First-principles data

We ran r²SCAN shifted to the HSE06 gap on monoclinic Na3Li2ReO6 (C2/m) and found that its refractive index in the long-wavelength limit is 2.07, its electronic dielectric constant is 4.28, its n at 589 nm is 2.17, its double refraction at long wavelengths is 0.051, its double refraction for 589 nm light is 0.065 and its Abbe value is 14.

We ran r²SCAN+rVV10 on tetragonal PdMo(NH3)4O4 (I4_1/amd) and found that its elastic modulus c11 is 63.7 GPa, its elastic modulus c12 is 36.7 GPa, its elastic modulus c13 is 14.9 GPa, its elastic modulus c33 is 47.1 GPa, its elastic modulus c44 is 1.6 GPa and its elastic modulus c66 is 22.6 GPa.

When a Zr-site vacancy (V_Zr) in perovskite CaZrS3 (Pnma) (optimal growth conditions for forming the defect) is calculated with r²SCAN with HSE06 band edges, the defect formation energy ΔHD,q (q = +4, EF = EV) is 0.85 eV, the defect formation energy ΔHD,q (q = +3, EF = EV) is 1.45 eV, the defect formation energy ΔHD,q (q = +2, EF = EV) is 1.62 eV, the defect formation energy ΔHD,q (q = +1, EF = EV) is 2.49 eV, the defect formation energy ΔHD,q (q = 0, EF = EV) is 2.80 eV and the defect formation energy ΔHD,q (q = -1, EF = EV) is 4.49 eV.

We ran r²SCAN on tetragonal RhPtGa2 (P4/mmm) and found that its density of states at the Fermi energy is 0.30 per eV per atom.

We ran r²SCAN+rVV10 on C8H20BNaO4 (P21212) (remark: without LO-TO splitting) and found that its top zone-centre optical mode is 3105 cm^-1.

When Zn4O3S (I-42m) is calculated with HSE, the lattice parameter a is 4.815 angstrom, the cell parameter along the c axis is 9.435 angstrom, the crystal density is 5.186 g cm⁻³, the mean nearest-neighbour distance is 2.036 angstrom, the minimum distance from O to its nearest neighbors is 1.994 angstrom and the d_max from O to its first coordination shell is 2.020 angstrom.

We ran r²SCAN on the (11-20) surface of Y2(CN2)3 (R-3c) (ending in CN2 (out of CN4) over 2 N (out of CN4) and 2 C, from the bulk band edges) and found that its surface ionization potential is 7.3 eV.

When rhombohedral NbHTeSe (R3m) is calculated with r²SCAN+rVV10 shifted to the HSE06 gap, the index of refraction at 589 nm for light polarized perpendicular to the c-axis is 4.34 and the nc(589 nm) is 3.74.

We ran r²SCAN on orthorhombic Ca2LaCuSe4 (Cmmm) and found that its formation enthalpy is -1.8 eV per atom.

When a neutral W-site vacancy (v_W) (site 1 of 3) in trigonal VW3CN3 (P3m1) (cell size N_atoms = 32) is calculated with GGA-PBEsol, the mean density of states in a window of roughly ±0.4 eV centred on EF is 0.399 states/eV per atom.

We ran HSE on a defect pair of a Ge dopant on an Y site and a Ge dopant on an Y site (Ge_Y–Ge_Y) in cubic Y2O3 (Ia-3) and found that its total magnetisation (charge state +2) is 0 μB, its total magnetisation (charge state 0) is 0 μB and its total magnetisation (charge state -2) is 0 μB.

When orthorhombic CoMnO4 (Pmc2_1) (at T = 600 K) is calculated with r²SCAN+U+rVV10, the phononic part of the thermal conductivity is 46 W/m·K, the lattice thermal conductivity κl in the absence of isotopic disorder is 46 W/m·K, the lattice thermal conductivity κL for 100 nm grains is 32 W/m·K, the lattice thermal diffusivity is 13 mm²/s, the ρc_v is 3.67 MJ/(m³ K) and the anharmonic phonon line width in % of frequency (heat-capacity-weighted average) is 0.79.

When Cs5Sb2I2 (Cmce) is calculated with r²SCAN+rVV10, the energy above hull (E_hull) is 28 meV/atom, the cohesive energy per atom is 2.50 eV per atom, the crystal density is 4.20 g cm⁻³ and the SOC-corrected formation energy is -1.120 eV per atom.

We ran r²SCAN+U on RbNpSn2Br8 (P2/m) and found that its site-projected magnetic moment of Np is 3.78 μB.

When tetragonal Ni2MnGe (P4/mmm) is calculated with r²SCAN, the mean Bader charge on nickel atoms is -0.28 e, the mean Bader charge on manganese atoms is 0.71 e and the mean Bader charge on germanium atoms is -0.14 e.

We ran r²SCAN on rhombohedral MgPb3SnSe5 (R3m) (at the lattice parameters of MgPb3SnS5) and found that its mean nearest-neighbour distance is 2.865 angstrom and its mean Se-site bond distance (CN = 6) is 2.904 angstrom.

When orthorhombic Sc2Se3 (Fddd) is calculated with r²SCAN, the magnetic moment is 0.0 μ_B/atom.

When monoclinic Ba6IrAu (C2/m) is calculated with r²SCAN+rVV10, the elastic modulus c44 is 5.2 GPa, the elastic modulus c55 is 12.1 GPa, the elastic modulus c66 is 6.0 GPa, the elastic modulus c15 is -3.4 GPa, the elastic modulus c25 is 0.4 GPa and the elastic modulus c35 is -1.1 GPa.

We ran r²SCAN on CaZnPb (P63/mmc) and found that its reflectance at 450 nm is 48 %, its reflectance at 550 nm is 64 %, its reflectance at 633 nm is 65 % and its reflectance at 650 nm is 64 %.

When tetragonal SrNiIrSi2 (I-4m2) is calculated with r²SCAN, the Ni-site μ_spin magnitude (incl. SOC) is 0.19 μB.

When orthorhombic SnSi3 (Cmcm) (-0.75% biaxial strain parallel to (100)) is calculated with GGA-PBEsol, the volume is 23 Å³ per atom.

We ran r²SCAN+rVV10 on Gd2Cl3 (C2/m) and found that its ratio of bulk modulus to shear modulus is 1.73, its longitudinal wave speed cL is 3.36 km/s, its transverse elastic wave velocity vt is 1.92 km/s, its average speed of sound is 2.13 km/s, its Debye temperature is 213 K and its amorphous limit of the lattice thermal conductivity is 0.45 W/m·K.

We ran r²SCAN+rVV10 with HSE06 band edges on a S dopant on a Se site (S_Se) in rhombohedral InGeSe (R-3m) (optimal growth conditions for forming the defect) and found that its defect formation energy E^f for a mid-gap Fermi level is 0.07 eV.

We ran r²SCAN on orthorhombic Dy3Rh3Ga8 (Immm) and found that its reflectance trough wavelength is 480 nm and its reflectivity at the bottom of the spectral dip is 49 %.

When the Fm-3m lithium iodide (110)/I-42d silver gallium selenide (101) interface is calculated with r²SCAN+rVV10, the separation work is 0.30 J/m², the shortest nearest-neighbor distance across the interface is 2.54 angstrom and the potential step due to the interface dipole is -0.61 eV.

When orthorhombic Ca7As3N2 (Cmmm) is calculated with r²SCAN+rVV10, the free-carrier plasma frequency is 1.95 eV, the root mean square (RMS) electron velocity on the Fermi surface is 2.86 ×10⁵ m/s, the figure of merit ρ0λ is 40.7 ×10⁻¹⁶ Ω m², the minimum plasma energy ħω_p is 1.57 eV, the ωp,max is 2.30 eV and the ρλ product along the best axis is 29.4 ×10⁻¹⁶ Ω m².

When tetragonal La2Au4Ga3Si (P-4m2) is calculated with r²SCAN, the Vzz at the La nucleus is 3.67 ×10²¹ V/m², the (Vxx − Vyy)/Vzz at the La site is 0.62, the magnitude of CQ(La) is 18.3 MHz, the position of the highest-frequency peak in the lanthanum NQR spectrum is 3.76 MHz, the Vzz at the Si nucleus is -2.41 ×10²¹ V/m² and the (Vxx − Vyy)/Vzz at the Si site is 0.00.

We ran MACE-MPA-0 (machine-learned potential) on tetragonal NbNi2 (I4/mmm) and found that its volume is 13 Å³ per atom.

We ran r²SCAN on orthorhombic Y3Ga5 (Cmcm) and found that its density of states at the Fermi energy is 0.49 per eV per atom.

When rhombohedral InAl3PSb3 (R3m) (at the lattice parameters of GaAl3PSb3) is calculated with GGA-PBEsol, the lowest zone-center optical phonon frequency (negative if imaginary) is 36.12 cm^-1.

We ran GGA-PBEsol on orthorhombic Ta2VSi6 (C222) and found that its lowest zone-center optical phonon frequency (negative if imaginary) is 117.4 cm^-1, its electron-phonon coupling parameter is 0.358 and its electron mean free path at 300 K is 6.331 nm.

When orthorhombic NaMnO2 (Pmmn) is calculated with r²SCAN+U, the phonon free energy at 50 K is 63 meV/atom, the phonon free energy at 100 K is 62 meV/atom, the phonon free energy at 200 K is 54 meV/atom, the phonon free energy at 298 K is 38 meV/atom, the phonon free energy at 600 K is -47 meV/atom and the phonon free energy at 1000 K is -216 meV/atom.